With DFT-HSE06, we obtain for the LaNbO4 (101) surface in I41/a (4.9 Å thin film) a surface electron affinity of 1.9 eV.